DFT results

formula & symmetry & functional & computed bandgap energy [eV] \\
\hline
Gd2BiO2 & I4/mmm & DFT-r2SCAN & 0.00 \\